With r2SCAN, we obtain for NNaTl (space group C2/m) an absorption cross section per unit volume of a small sphere in water from 400 to 700 nm of 19 μm²/μm³ and an absorption cross section per unit volume of a small sphere in water from 700 to 1350 nm of 5.5 μm²/μm³.
With r2SCAN, we obtain for AmCaO$_{6}$Sr$_{2}$ (space group P2$_{1}$/c) an energy above the hull (EAH) of 0.0 meV per atom, an E$_{coh}$ per atom of 5.38 eV atom⁻¹, a crystallographic density D$_{x}$ of 6.15 g/cm3 and a ΔH$_{f}$ (incl. SOC) of -2.969 eV atom⁻¹.
Calculations on CdMg$_{5}$ (space group Amm2) (in the Mg$_{5}$In lattice) with PET-OMAD-S (machine-learned potential) yield a G$_{VRH}$ of 17.31 GPa, a Young's modulus (Voigt–Reuss–Hill average) of 44.45 GPa, an isotropic Poisson ratio (VRH) of 0.284, a longitudinal wave velocity of the polycrystalline aggregate of 4.450 km/s, a shear sound speed (polycrystalline) of 2.443 km/s and a Debye temperature (elastic) of 288.0 K.
Calculations on Y at the Hf position paired with Y at the Hf position in monoclinic HfO$_{2}$ with PBE0 (remark: the host may rearrange around Y_Hf–Y_Hf(+1)) yield a (1+/0) defect level above the top of the valence band of 0.72 eV.
Calculations on Li on Zn's site in ZnAlON (space group Pmc21) with r2SCAN with HSE06 band edges (remark: further charges may be stable) yield a (0/1-) defect level above the top of the valence band of 1.28 eV and a (0/1-) defect level below the bottom of the conduction band of 2.17 eV.
With r2SCAN, we obtain for amorphous Mo47N33W20 (remark: a learned potential made the glass) a harmonic heat capacity at 100 K of 0.128 J g⁻¹ K⁻¹, a harmonic heat capacity at 150 K of 0.172 J g⁻¹ K⁻¹, a harmonic heat capacity at 200 K of 0.202 J g⁻¹ K⁻¹, a harmonic heat capacity at 250 K of 0.223 J g⁻¹ K⁻¹, a harmonic heat capacity at 300 K of 0.238 J g⁻¹ K⁻¹ and a harmonic heat capacity at 400 K of 0.256 J g⁻¹ K⁻¹.
With PBEsol, we obtain for ordered TaFe$_{2}$Ga$_{0.5}$Al$_{0.5}$ (space group P4/mmm) a mean atomic volume of 12.5 Å3/atom.
With r2SCAN, we obtain for Ca$_{2}$Mg(PO$_{4}$)$_{2}$·2H$_{2}$O (space group P$\bar{1}$) a bulk elastic modulus of 88 GPa.
Calculations on FePd$_{5}$Pt$_{6}$ (space group Immm) with r2SCAN yield an ω$_{p}$ of 5.03 eV, an rms Fermi velocity ⟨v_F²⟩^(1/2) of 3.80 ×10⁵ m/s, an interconnect figure of merit ρλ of 9.23 ×10⁻¹⁶ Ω m², a plasma frequency along the direction where it is lowest of 4.79 eV, a plasma frequency along the direction where it is highest of 5.30 eV and a best-axis ρλ of 8.32 ×10⁻¹⁶ Ω m².
With r2SCAN, we obtain for HfPdZr (space group P4/mmm) an average QTAIM atomic volume of Hf of 18.1 Å3, an average QTAIM atomic volume of Zr of 16.9 Å3 and an average QTAIM atomic volume of Pd of 22.9 Å3.
Calculations on VSb3(PO4)6 (space group P1) with r2SCAN+U yield an average vanadium spin moment with its induced spin polarisation included of 2 μB.
With PBEsol, we obtain for CoIn$_{2}$Ni (space group P3m1) (in the AgNiIn$_{2}$ lattice) a net magnetization of 0.50 μ_B/atom.